[r2SCAN meta-GGA] TiMnRuRh [F-43m]: unit cell volume = 226.9 Å³, number of atoms in the cell = 16
[r2SCAN meta-GGA] NaBrCl4 [P4/mbm]: unit cell volume (12 atoms) = 322.8 Å³
[r2SCAN meta-GGA] NpAcK2O6 [P21/c]: volume of the conventional unit cell = 346.0 Å³, number of atoms in the cell = 20
[r2SCAN meta-GGA] RhWTa6 [Pm-3]: unit cell volume (8 atoms) = 138.7 Å³
[r2SCAN+U] NdFe3B4O12 [R32]: unit cell volume (hexagonal axes, Z = 3) = 612.0 Å³
[r2SCAN meta-GGA] Al5NbTi2 [Pmmm]: unit-cell volume = 127.7 Å³, number of formula units Z = 1, volume per atom = 15.96 Å³
[RPBE] Al4P3As [Cm]: cell volume V (16 atoms) = 352.9 Å³, volume per atom = 22.06 Å³
[r2SCAN0] AlNa3F6 [Fm-3m]: cell volume (40 atoms) = 477.6 Å³
[optB88-vdW] Au4SrK2 [R-3m]: volume of the unit cell (hexagonal axes, 21 atoms) = 571.2 Å³
[r2SCAN meta-GGA] ThLiSi [P-62m]: unit cell volume (9 atoms) = 195.5 Å³
[r2SCAN meta-GGA] Mo2Fe5SiB2 [P4/mbm]: unit-cell volume (20 atoms) = 207.0 Å³, volume per atom = 10.35 Å³
[GFN1-xTB (tight binding)] Co2NiSi6 [P-3m1]: volume of the conventional unit cell = 125.9 Å³, number of formula units Z = 1